Computed values

[r²SCAN+U] monoclinic KCu3Ni3Sc(P2O7)4 (P2, No. 3): conventional cell volume (44 atoms) = 484.0 Å³
[SevenNet-l3i5 (machine-learned potential)] tetragonal ZrPdGe2 (P4/nmm, No. 129): unit cell volume (Z = 2) = 140.4 Å³
[r2SCAN] Y4NiCu3Si4 (P-6m2): unit cell volume (12 atoms) = 221.9 Å³
[r²SCAN+D3(BJ)] hexagonal As2O5 (P6_3/mmc, No. 194): unit cell volume (Z = 2) = 223.9 Å³
[r²SCAN+rVV10] MoBr4 (C2/m): unit-cell volume (Z = 4) = 543.7 Å³
[PBEsol] monoclinic Pb6Zn4Se4TeS5 (Pm, No. 6): unit cell volume = 509.5 Å³, number of formula units Z = 1, volume per atom = 25.48 Å³
[SevenNet-l3i5 (machine-learned potential)] PbAl2SnO6 (P4/mmm): cell volume V = 107.8 Å³, number of formula units Z = 1
[PBE] Mn2O3 (R-3): unit cell volume (hexagonal axes, Z = 6) = 303.6 Å³
[MACE-MPA-0 (machine-learned potential)] trigonal ordered LiBa0.5Ca0.5P (P-3m1, No. 164): unit-cell volume = 132.6 Å³, number of atoms in the cell = 6
[r²SCAN+D4] triclinic Si2I3Br2 (P-1, No. 2): cell volume (14 atoms) = 550.2 Å³, volume per atom = 39.30 Å³
[r2SCAN] rhombohedral Y2Zn15Al2 (R-3m, No. 166): unit-cell volume (hexagonal axes, 57 atoms) = 889.8 Å³, volume per atom = 15.61 Å³
[r2SCAN] tetragonal LiCd2GaS4 (I-4, No. 82): unit cell volume = 359.5 Å³, number of atoms in the cell = 16